{"formula": "Sn4GeS5", "sg": "I4", "xc": "r²SCAN shifted to the HSE06 gap", "refractive index extrapolated to infinite wavelength": 4.69, "ε_∞": 22.0, "n at 589 nm": 4.81, "optical birefringence (λ → ∞)": 0.505, "589 nm birefringence": 0.469, "photon energy hν at the 1 per micron onset of direct absorption [eV]": 0.73}
{"formula": "Cs2NaSbBr6", "sg": "Fm-3m", "xc": "r²SCAN+rVV10 shifted to the HSE06 gap", "refractive index extrapolated to infinite wavelength": 1.97, "ε_∞": 3.90, "n at 589 nm": 2.07, "Abbe coefficient": 12, "photon energy hν at the 1 per micron onset of direct absorption [eV]": 3.41, "calculated absorption edge offset above E_g [eV]": 0.24}
{"formula": "Rb3HI2", "sg": "P-3m1", "xc": "r²SCAN+rVV10 shifted to the HSE06 gap", "refractive index extrapolated to infinite wavelength": 1.69, "ε_∞": 2.85, "n at 589 nm": 1.73, "optical birefringence (λ → ∞)": 0.017, "589 nm birefringence": 0.019, "Abbe coefficient": 24}
{"formula": "HgNpP2O8", "sg": "C2/m", "xc": "r²SCAN shifted to the HSE06 gap", "refractive index extrapolated to infinite wavelength": 1.70, "ε_∞": 2.89, "n at 589 nm": 1.72, "optical birefringence (λ → ∞)": 0.068, "589 nm birefringence": 0.072, "Abbe coefficient": 49}
{"formula": "rhombohedral europium oxide fluoride", "xc": "r²SCAN shifted to the HSE06 gap", "refractive index extrapolated to infinite wavelength": 1.84, "ε_∞": 3.39, "n at 589 nm": 1.88, "optical birefringence (λ → ∞)": 0.014, "589 nm birefringence": 0.020, "Abbe coefficient": 22}
{"formula": "C7H6FNO", "sg": "P21/c", "xc": "r²SCAN+rVV10 shifted to the HSE06 gap", "refractive index extrapolated to infinite wavelength": 1.74, "ε_∞": 3.01, "n at 589 nm": 1.78, "optical birefringence (λ → ∞)": 0.293, "589 nm birefringence": 0.324, "Abbe coefficient": 23}
{"formula": "RbBe2PH2", "sg": "Cmcm", "xc": "r²SCAN shifted to the HSE06 gap", "refractive index extrapolated to infinite wavelength": 2.05, "ε_∞": 4.19, "n at 589 nm": 2.13, "optical birefringence (λ → ∞)": 0.089, "589 nm birefringence": 0.109, "Abbe coefficient": 18}
{"formula": "PbKCsBr4", "sg": "I4mm", "xc": "r²SCAN+rVV10 shifted to the HSE06 gap", "refractive index extrapolated to infinite wavelength": 1.88, "ε_∞": 3.54, "n at 589 nm": 1.99, "optical birefringence (λ → ∞)": 0.059, "589 nm birefringence": 0.119, "Abbe coefficient": 8.5}
{"formula": "Mg2CaTeO6", "sg": "R3", "xc": "r²SCAN shifted to the HSE06 gap", "refractive index extrapolated to infinite wavelength": 1.78, "ε_∞": 3.18, "n at 589 nm": 1.81, "optical birefringence (λ → ∞)": 0.018, "589 nm birefringence": 0.019, "Abbe coefficient": 48}
{"formula": "ScSbO4", "sg": "I41md", "xc": "r²SCAN shifted to the HSE06 gap", "refractive index extrapolated to infinite wavelength": 1.98, "ε_∞": 3.90, "n at 589 nm": 2.02, "optical birefringence (λ → ∞)": 0.089, "589 nm birefringence": 0.091, "Abbe coefficient": 33}
{"formula": "C12H14N2O2S4", "sg": "P21/c", "xc": "r²SCAN+rVV10 shifted to the HSE06 gap", "refractive index extrapolated to infinite wavelength": 2.07, "ε_∞": 4.28, "n at 589 nm": 2.88, "optical birefringence (λ → ∞)": 0.846, "589 nm birefringence": 2.486, "photon energy hν at the 1 per micron onset of direct absorption [eV]": 2.05}
{"formula": "silver orthosilicate (Ag4SiO4)", "sg": "P42/n", "xc": "r²SCAN shifted to the HSE06 gap", "refractive index extrapolated to infinite wavelength": 2.22, "ε_∞": 4.91, "n at 589 nm": 2.38, "optical birefringence (λ → ∞)": 0.009, "589 nm birefringence": 0.033, "photon energy hν at the 1 per micron onset of direct absorption [eV]": 2.42}
{"formula": "C26H30O19", "sg": "C2", "xc": "r²SCAN+rVV10 shifted to the HSE06 gap", "refractive index extrapolated to infinite wavelength": 1.73, "ε_∞": 3.01, "n at 589 nm": 1.79, "optical birefringence (λ → ∞)": 0.299, "589 nm birefringence": 0.357, "Abbe coefficient": 17}
{"formula": "VTa2O6", "sg": "C2/m", "xc": "r²SCAN+U shifted to the HSE06 gap", "refractive index extrapolated to infinite wavelength": 2.09, "ε_∞": 4.35, "n at 589 nm": 2.16, "optical birefringence (λ → ∞)": 0.177, "589 nm birefringence": 0.214, "photon energy hν at the 1 per micron onset of direct absorption [eV]": 2.80}
{"formula": "In2Cs3Cl9", "sg": "R-3c", "xc": "r²SCAN+rVV10 shifted to the HSE06 gap", "refractive index extrapolated to infinite wavelength": 1.75, "ε_∞": 3.06, "n at 589 nm": 1.78, "optical birefringence (λ → ∞)": 0.012, "589 nm birefringence": 0.013, "Abbe coefficient": 40}
{"formula": "AgTcO4Br", "sg": "C2/m", "xc": "r²SCAN shifted to the HSE06 gap", "refractive index extrapolated to infinite wavelength": 2.77, "ε_∞": 7.68, "optical birefringence (λ → ∞)": 1.691, "589 nm birefringence": 2.324, "photon energy hν at the 1 per micron onset of direct absorption [eV]": 1.57, "calculated absorption edge offset above E_g [eV]": 0.14}